Calculated properties

LiNO3 (space group No. 167) by r²SCANh -> unit cell volume (hexagonal axes, 30 atoms) 281.1 Å³
ordered Si0.5Ge0.5O2 (space group No. 30) by PET-MAD-S 1.6 (machine-learned potential) -> unit cell volume (12 atoms) 100.6 Å³